Computed values

CrSiTe3 (R-3); r2SCAN+rVV10; phonon contribution to the entropy (T = 50 K) 26.0 J/(mol K); phonon contribution to the entropy (T = 100 K) 69.5 J/(mol K); phonon contribution to the entropy (T = 200 K) 135.5 J/(mol K); phonon contribution to the entropy (T = 298 K) 180.0 J/(mol K); phonon contribution to the entropy (T = 600 K) 263.5 J/(mol K); phonon contribution to the entropy (T = 1000 K) 326.5 J/(mol K)
(010)-oriented V<sub>3</sub>B<sub>4</sub> surface (Immm), 7.5 Å slab; PBEsol+DMFT; γ 20.510 mJ/(mol K²)
EuBi2O4Br (P4/mmm); r²SCAN; heat capacity C<sub>v</sub> at 50 K 52.8 J/(mol K); heat capacity C<sub>v</sub> at 100 K 97.6 J/(mol K); heat capacity C<sub>v</sub> at 200 K 149.6 J/(mol K); heat capacity C<sub>v</sub> at 298 K 172.8 J/(mol K); heat capacity C<sub>v</sub> at 600 K 192.0 J/(mol K); heat capacity C<sub>v</sub> at 1000 K 196.8 J/(mol K)
GaAu<sub>11</sub>Sr (C2/m); r²SCAN; formation energy relative to the convex hull 7 meV atom⁻¹; cohesive energy per atom 3.50 eV/atom; DOS at the Fermi level 0.25 per eV per atom; bare linear specific-heat coefficient γ<sub>b</sub> 7.5 mJ/(mol K²); theoretical density 15.48 g/cc; DFT+SOC formation energy -0.252 eV/atom
Al<sub>2</sub>Ga<sub>2</sub>Ca<sub>2</sub>Sr (R-3m); r²SCAN; formation energy relative to the convex hull 82 meV atom⁻¹; cohesive energy per atom 3.06 eV/atom; DOS at the Fermi level 0.48 per eV per atom; bare linear specific-heat coefficient γ<sub>b</sub> 7.91 mJ/(mol K²); theoretical density 3.30 g/cc
AuY<sub>2</sub>B<sub>2</sub> (Cmmm); r²SCAN; formation energy relative to the convex hull 102 meV atom⁻¹; cohesive energy per atom 5.47 eV/atom; DOS at the Fermi level 0.63 per eV per atom; bare linear specific-heat coefficient γ<sub>b</sub> 7.40 mJ/(mol K²); theoretical density 7.81 g/cc; DFT+SOC formation energy -0.671 eV/atom
Mo<sub>2</sub>SnSe<sub>2</sub>Te<sub>4</sub> (P3m1); PBEsol+DMFT; γ 4.941 mJ/(mol K²)
(001)-oriented NbTaC<sub>2</sub> surface (I4<sub>1</sub>/amd), 4.4 Å slab; PBEsol+DMFT; γ 3.664 mJ/(mol K²)
Sn<sub>2</sub>Ir<sub>3</sub>Mg<sub>2</sub> (R-3m); r²SCAN; formation energy relative to the convex hull 47 meV atom⁻¹; cohesive energy per atom 4.83 eV/atom; DOS at the Fermi level 0.49 per eV per atom; bare linear specific-heat coefficient γ<sub>b</sub> 8.12 mJ/(mol K²); theoretical density 11.56 g/cc; DFT+SOC formation energy -0.332 eV/atom
V<sub>2</sub>Zr<sub>2</sub>C<sub>3</sub> (C2/m); r2SCAN, harmonic, at constant volume; lattice specific heat at 298 K in the harmonic approximation (r2SCAN) 127.4 J/(mol K)
Pd<sub>2</sub>MgSrGe<sub>2</sub> (P-3m1); r²SCAN; formation energy relative to the convex hull 0.0 meV atom⁻¹; cohesive energy per atom 3.95 eV/atom; DOS at the Fermi level 0.40 per eV per atom; bare linear specific-heat coefficient γ<sub>b</sub> 5.64 mJ/(mol K²); theoretical density 6.45 g/cc
AlLa (Pm-3m); GGA-PBEsol; α<sub>V</sub>/3 (300 K) 10.18 ppm/°C; mean Gruneisen parameter ⟨γ⟩ (300 K) 1.107; isobaric heat capacity at room temperature 48.64 J/(mol K); 298.15 K entropy 77.66 J/(mol K)
GaFe<sub>3</sub>Ge<sub>2</sub> (P6/mmm); r²SCAN; phonon contribution to the entropy (T = 50 K) 10.8 J/(mol K); phonon contribution to the entropy (T = 100 K) 47.4 J/(mol K); phonon contribution to the entropy (T = 200 K) 120.0 J/(mol K); phonon contribution to the entropy (T = 298 K) 172.2 J/(mol K); phonon contribution to the entropy (T = 600 K) 272.4 J/(mol K); phonon contribution to the entropy (T = 1000 K) 348.0 J/(mol K)
PtCo<sub>4</sub>Nb (F-43m), (001) plane strained biaxially by +1.5%; PBEsol+DMFT; γ 72.78 mJ/(mol K²)
amorphous C55B40H5 at 2.944 g/cm³; r2SCAN+rVV10 (remark: a learned potential made the glass; the glass is under strong stress); vibrational entropy at 300 K 0.595 k_B per atom; phonon zero-point energy 158 meV atom⁻¹
Si<sub>2</sub>ON<sub>2</sub> (Cmc2<sub>1</sub>); r2SCAN, quasi-harmonic to first order, at constant pressure, with the electrons' part, if any; C<sub>P</sub> (r²SCAN, T = 300 K) 68.0 J/(mol K)
Ag<sub>9</sub>In<sub>4</sub>:Au,Zn (11 Au_Ag per 36 Ag sites, 3 Zn_In per 16 In sites); r²SCAN; relative formation volume ΔV<sub>f</sub>/V<sub>elements</sub> -4.72 %; enthalpy of formation -0.124 eV/atom; energy with respect to the most stable combination of other phases 0.020 eV/atom
Ba8CuN2 (C2/m); r2SCAN+rVV10; formation energy relative to the convex hull 65 meV atom⁻¹; cohesive energy per atom 3.15 eV/atom; DOS at the Fermi level 0.61 per eV per atom; bare linear specific-heat coefficient γ<sub>b</sub> 15.9 mJ/(mol K²); theoretical density 3.54 g/cc
AlB<sub>4</sub>P<sub>4</sub>Sb (Imm2); r²SCAN; lowest q = 0 optical phonon frequency ν<sub>opt</sub> (minus sign if imaginary) 113.0 cm^-1; α<sub>V</sub>/3 (300 K) 2.959 ppm/°C; mean Gruneisen parameter ⟨γ⟩ (300 K) 0.595; isobaric heat capacity at room temperature 171.7 J/(mol K); 298.15 K entropy 151.2 J/(mol K)
Ca<sub>5</sub>Sr<sub>4</sub>Ba<sub>4</sub> (I4/m); r²SCAN; formation energy relative to the convex hull 17 meV atom⁻¹; cohesive energy per atom 1.98 eV/atom; DOS at the Fermi level 0.71 per eV per atom; bare linear specific-heat coefficient γ<sub>b</sub> 21.7 mJ/(mol K²); theoretical density 2.59 g/cc
USrO<sub>4</sub> (Pbcm); r²SCAN; heat capacity C<sub>v</sub> at 50 K 28.8 J/(mol K); heat capacity C<sub>v</sub> at 100 K 64.2 J/(mol K); heat capacity C<sub>v</sub> at 200 K 104.4 J/(mol K); heat capacity C<sub>v</sub> at 298 K 123.0 J/(mol K); heat capacity C<sub>v</sub> at 600 K 141.6 J/(mol K); heat capacity C<sub>v</sub> at 1000 K 146.4 J/(mol K); vs experiment: USrO4 (α (rhombohedral), R-3m): heat capacity = 130.62 J/(mol K) (298.15 K, low-temperature calorimetry)
Al<sub>4</sub>Pt<sub>3</sub>Sr<sub>2</sub>Si (P-4m2); r²SCAN; formation energy relative to the convex hull 112 meV atom⁻¹; cohesive energy per atom 4.85 eV/atom; DOS at the Fermi level 0.46 per eV per atom; bare linear specific-heat coefficient γ<sub>b</sub> 10.8 mJ/(mol K²); theoretical density 7.55 g/cc; DFT+SOC formation energy -0.866 eV/atom
Zn<sub>2</sub>Zr<sub>9</sub>Hf (P4/mmm); r²SCAN; formation energy relative to the convex hull 58 meV atom⁻¹; cohesive energy per atom 5.10 eV/atom; DOS at the Fermi level 0.97 per eV per atom; bare linear specific-heat coefficient γ<sub>b</sub> 27.4 mJ/(mol K²); theoretical density 7.30 g/cc; DFT+SOC formation energy -0.058 eV/atom
hexagonal Mn<sub>5</sub>Si<sub>3</sub>; r²SCAN; heat capacity C<sub>v</sub> at 50 K 24.0 J/(mol K); heat capacity C<sub>v</sub> at 100 K 84.0 J/(mol K); heat capacity C<sub>v</sub> at 200 K 150.4 J/(mol K); heat capacity C<sub>v</sub> at 298 K 174.4 J/(mol K); heat capacity C<sub>v</sub> at 600 K 192.8 J/(mol K); heat capacity C<sub>v</sub> at 1000 K 196.8 J/(mol K); vs experiment: heat capacity = 195.49 J/(mol K) (298.15 K)
LaSiAs<sub>3</sub> (Pbca); r²SCAN; formation energy relative to the convex hull 48 meV atom⁻¹; cohesive energy per atom 4.20 eV/atom; DOS at the Fermi level 0.25 per eV per atom; bare linear specific-heat coefficient γ<sub>b</sub> 3.00 mJ/(mol K²); theoretical density 5.46 g/cc
NiCoAs (Pnma); r²SCAN; formation energy relative to the convex hull 86 meV atom⁻¹; cohesive energy per atom 4.21 eV/atom; DOS at the Fermi level 0.30 per eV per atom; bare linear specific-heat coefficient γ<sub>b</sub> 2.13 mJ/(mol K²); theoretical density 8.90 g/cc
non-crystalline (SiO<sub>2</sub>)<sub>0.717</sub>(ZnO)<sub>0.196</sub>(Al<sub>2</sub>O<sub>3</sub>)<sub>0.087</sub>; r2SCAN+rVV10 (remark: a learned potential made the glass); vibrational entropy at 300 K 1.85 k_B per atom; phonon zero-point energy 96.4 meV atom⁻¹
Fe<sub>2</sub>MoB<sub>4</sub> (Immm); r²SCAN; phonon contribution to the entropy (T = 50 K) 2.1 J/(mol K); phonon contribution to the entropy (T = 100 K) 16.8 J/(mol K); phonon contribution to the entropy (T = 200 K) 58.8 J/(mol K); phonon contribution to the entropy (T = 298 K) 100.8 J/(mol K); phonon contribution to the entropy (T = 600 K) 199.5 J/(mol K); phonon contribution to the entropy (T = 1000 K) 282.8 J/(mol K)
Ga<sub>5</sub>Rh<sub>2</sub>Sc<sub>5</sub> (Immm); r²SCAN; formation energy relative to the convex hull 35 meV atom⁻¹; cohesive energy per atom 4.57 eV/atom; DOS at the Fermi level 0.72 per eV per atom; bare linear specific-heat coefficient γ<sub>b</sub> 20.3 mJ/(mol K²); theoretical density 6.00 g/cc
AuRuSc<sub>2</sub> (P4/mmm); r²SCAN; formation energy relative to the convex hull 71 meV atom⁻¹; cohesive energy per atom 5.17 eV/atom; DOS at the Fermi level 0.52 per eV per atom; bare linear specific-heat coefficient γ<sub>b</sub> 4.84 mJ/(mol K²); theoretical density 9.11 g/cc; DFT+SOC formation energy -0.747 eV/atom
In<sub>2</sub>Cu<sub>2</sub>SeS<sub>3</sub> (C2); r2SCAN, harmonic, at constant volume; lattice specific heat at 298 K in the harmonic approximation (r2SCAN) 184.8 J/(mol K)
Ga<sub>2</sub>Sr (P6/mmm); r²SCAN; formation energy relative to the convex hull 0.0 meV atom⁻¹; cohesive energy per atom 3.09 eV/atom; DOS at the Fermi level 0.38 per eV per atom; bare linear specific-heat coefficient γ<sub>b</sub> 2.73 mJ/(mol K²); theoretical density 4.90 g/cc